Simulation summary

- Rb2PbI2F2 [I4/mmm]: r2SCAN+rVV10 volume of the unit cell 435.4 Å³, number of atoms in the cell 14
- beryllium silver tin telluride (BeAg2SnTe4) [I-42m]: r²SCAN volume of the unit cell (16 atoms) 485.5 Å³
- TaTi3CN3 [P4mm]: HSE06 volume of the unit cell (8 atoms) 78.42 Å³
- KU4O9(OH)3 [R3]: r2SCAN+U volume of the unit cell (hexagonal axes, 60 atoms) 869.4 Å³, volume per atom 14.49 Å³
- cubic dimagnesium silicide: AM05 volume of the unit cell (12 atoms) 257.8 Å³
- CdZn5SSe5 [P3m1]: CAM-B3LYP volume of the unit cell 282.4 Å³, number of formula units Z 1
- Zn2SnPbAs2Sb2 [Ama2]: r²SCAN volume of the unit cell (32 atoms) 928.2 Å³
- cobalt nickel tin sulfide (Co3Ni3Sn4S4) [Cm]: r²SCAN volume of the unit cell (Z = 2) 440.7 Å³
- Fe-Ni-Al compound FeNi12Al3 [P4/mmm]: r²SCAN volume of the unit cell (Z = 1) 175.0 Å³
- lanthanum iron antimonide (LaFe4Sb12) [Im-3]: SevenNet-0 (machine-learned potential) volume of the unit cell 777.3 Å³, number of formula units Z 2
- titanium tungsten oxide (TiWO5) [Pmn2_1]: r²SCAN volume of the unit cell (Z = 2) 184.2 Å³
- CaZrRuO6 [P-31c]: r²SCAN volume of the unit cell 238.0 Å³, number of atoms in the cell 18
- Ti-Rh-Cd compound Ti3Rh2Cd3 [P4/mmm]: r²SCAN volume of the unit cell (8 atoms) 138.6 Å³
- Cu3Au-type TaIr3: r²SCAN volume of the unit cell (4 atoms) 59.20 Å³
- Ga2Al2As3Sb [P3m1]: LDA volume of the unit cell (8 atoms) 191.5 Å³, volume per atom 23.93 Å³
- ordered Ta0.5Nb0.5C [I4_1/amd]: BEEF-vdW volume of the unit cell 180.0 Å³, number of atoms in the cell 16